First-principles data

Q: What does DFT-r2SCAN give for Na7LiO4 [P42/mmc]?
A: The D_calc is 2.44 g/cm3 and the E_coh per atom is 3.10 eV/atom.

Task: estimate the DFT-r2SCAN result for Cr2VS4 [Cm].
Answer: D_calc 4.08 g/cm3, ΔE vs. competing phases 36 meV atom⁻¹ and E_coh per atom 4.45 eV/atom